Task: estimate the DFT (PBE) result for a freestanding sheet of indium gallium telluride InGaTe2.
Answer: electron affinity 4.06 eV

Task: estimate the HSEsol result for a freestanding sheet of magnesium dichloride (two layers, turned 180°, Cl over Cl).
Answer: electron affinity 2.01 eV